First-principles data

1. Cs2ZrO3 (Cmcm, #63): HSE06 unit cell volume (24 atoms) 524.6 Å³
2. In7As3Te6 (F222): HSE06 unit cell volume (64 atoms) 2162 Å³, volume per atom 33.78 Å³